compound  space group  system  method  mean outward shift of the defect site's first shell of neighbours [Å]  largest shift of a host atom [Å]
MgSn2O5  Cmc21  neutral O vacancy (site 3 of 5), 32-atom cell  HSE06  0.027  0.341
BaH4P2O8  Pccn  neutral H vacancy (site 2 of 2), 60-atom cell  r²SCAN  0.189  0.211
CaZn2Sn2  #129  neutral Zn-on-Sn antisite (Zn(Sn)) (4-fold site), cell size N_atoms = 30  r²SCAN  -0.179  0.205
Pd8Zn2As  #71  neutral Zn-on-Pd antisite (Zn(Pd)) (next to 8 Pd and 4 Zn), cell size N_atoms = 33  r²SCAN  -0.033  0.193
Ta2WRu  #225  neutral Ru-on-W antisite (Ru(W)), cell size N_atoms = 32  r²SCAN  0.009  0.027
ordered GeS0.5Se0.5  #8  neutral missing S atom (V(S)) (site 3 of 4), cell size N_atoms = 48  PBEsol  -0.104  0.148
ordered Ta0.2Nb0.8Mo  #123  neutral Nb-on-Ta antisite (Nb(Ta)), cell size N_atoms = 40  r²SCAN  -0.001  0.007
Ni4AuZn3  Pmma  neutral Ni-on-Zn antisite (site 3 of 3), 32-atom cell  r²SCAN  -0.024  0.068
Pt7PdGe3Si5  #6  neutral Pd-on-Ge antisite (Pd(Ge)) (next to 2 Ge, 2 Pd and 4 Pt), cell size N_atoms = 32  r²SCAN  0.043  0.227
RbKPdBr4  Pmmm  neutral K-on-Rb antisite, 28-atom cell  r²SCAN  -0.059  0.065